formula; symmetry; method; result
Bi1 Cu1 Ni2 O6; P21/c, monoclinic; r2SCAN+U+rVV10; "cell volume 855.2 Å³; number of atoms in the cell 80"
Ti2CoPt2Si4; P-3m1; HSE06; "unit cell volume 138.7 Å³; number of atoms in the cell 9"